Computed values

When Mg6Pd in Cmcm is calculated with r²SCAN, the ε_2^inter(0.5 eV) is 84, the ε_2^inter(0.75 eV) is 82, the ε_2^inter(1 eV) is 52, the ε_2^inter(1.25 eV) is 38, the ε_2^inter(1.5 eV) is 26 and the ε_2^inter(2 eV) is 13. We ran r²SCAN on Ba2Sb2O5 in P21/c and found that its bulk modulus K is 49 GPa. When ScRhGe in Ima2 is calculated with r²SCAN, the G-modulus is 77 GPa and the modulus of elasticity is 197 GPa. When ordered ScSe0.75S0.25 in Cmmm is calculated with r²SCAN, the volume is 19.7 Å3/atom. We ran r²SCAN on TaZnGa2 in I-4m2 and found that its volume is 15.5 Å3/atom. When TiTa3Ru4 in Pmmm is calculated with r²SCAN, the Fermi-level DOS including spin-orbit effects is 0.87 per eV per atom and the spin-orbit-corrected cohesive energy E_coh is 6.92 eV per atom. When CsCrAs2O7 in P21/c is calculated with r²SCAN+U, the calculated density is 4.42 g/cm^3. When Ho2Cu2O5 in Pna21 is calculated with HSE (remark: 4f levels left out), the calculated band-gap energy is 3.62 eV. We ran HSE on Sc8SiTe4Se3 in R-3m and found that its calculated band-gap energy is 0.00 eV. When amorphous In53Al30Ga11Si6 oxide is calculated with r²SCAN+rVV10 (remark: a learned potential made the glass), the mass density (ρ) is 5.49 g/cm^3. When Sc3HfC2Se2 in P3m1 is calculated with r²SCAN, the hafnium electric field gradient (V_zz) is 4.66 ×10²¹ V/m², the quadrupole asymmetry parameter for hafnium is 0.00, the Hf quadrupolar coupling magnitude is 380 MHz and the frequency of the uppermost Hf NQR line is 81.4 MHz. When BaRh3Pb2 in P6/mmm is calculated with PET-OMat-S (machine-learned potential), the volume is 22.9 Å3/atom. We ran r²SCAN+rVV10 with HSE06 band edges on the NbS2/monolayer WSSe (S side down) junction (remark: this method failed a lab check: a barrier's change between two contacts, against spectra) and found that its E_c − E_F at the interface is 1.77 eV and its E_F − E_v at the interface is 0.16 eV. When Ca3MgZn3 in P21/m is calculated with r²SCAN, the real part ε_1 of the complex permittivity for 633 nm light is -12 and the dielectric loss factor ε″ at 633 nm wavelength is 8.6. We ran GGA-PBEsol on a RhAg8(001) slab in I4/mmm (slab thickness = 8.1 Å) (remark: doubtful) and found that its density of states N(E) averaged over approximately E_F ± 0.2 eV is 0.331 states/eV per atom. When Nd11Ni4In9 in Cmmm is calculated with r²SCAN, the nickel electric field gradient (V_zz) is 6.99 ×10²¹ V/m², the quadrupole asymmetry parameter for nickel is 0.57, the Ni quadrupolar coupling magnitude is 27.4 MHz and the frequency of the uppermost Ni NQR line is 14.4 MHz. We ran r²SCAN+rVV10 on GeAs2Te4 in R-3m (+2.4% biaxial (0001) strain at constant perpendicular cell length) and found that its wavenumber of the lowest-lying optical phonon at the Brillouin zone centre (negative if imaginary) is -84.60 cm⁻¹. When VMo3N4 in P-6m2 (applied [0001]–[1-100] shear of +3.6%) is calculated with r²SCAN+SOC, the density of states N(E) averaged over approximately E_F ± 0.2 eV is 0.348 states/eV per atom, the strain energy per atom is 9.438 meV/atom and the shear component of the stress tensor is 8.751 GPa. We ran r²SCAN+rVV10 with HSE06 band edges on a Te-on-Sb substitution in wurtzite AlSb in P63mc (at the allowed chemical potentials that minimize its formation energy) and found that its E_form at the VBM (q = +1) is -0.28 eV and its E_form at the VBM (q = -1) is 2.72 eV. When RbSO4F in P-1 is calculated with r²SCAN, the formation energy relative to the convex hull is 287 meV/atom, the cohesive energy (E_coh) is 3.69 eV per atom and the calculated density is 3.08 g/cm^3. When BaMn(PO4)2 in P-3 is calculated with r²SCAN+U, the average on-site harmonic force constant for barium is 73 N/m, the average on-site harmonic force constant for manganese is 494 N/m, the average on-site harmonic force constant for phosphorus is 955 N/m and the average on-site harmonic force constant for oxygen is 341 N/m. We ran r²SCAN+rVV10 with HSE06 band edges on Cu (110) [Fm-3m]/CdSnAs2 (110) [I-42d], fit 3 (remark: this method failed a lab check: a barrier's change between two metals on one substrate) and found that its E_c − E_F at the interface is -0.214 eV and its E_F − E_v at the interface is 0.405 eV. When Nb3Te4 in P63/m is calculated with r²SCAN, the high-energy cut-off of the phonon spectrum is 31 meV. We ran r²SCAN + spin-orbit coupling on Ba2ZnWO6 in Fm-3m and found that its valence-band spin splitting is 0.00 meV, its valence-band spin-splitting coefficient α is 0.00 eV Å, its SOC-induced conduction-band spin splitting is 0.00 meV and its spin-splitting coefficient α for conduction electrons is 0.00 eV Å.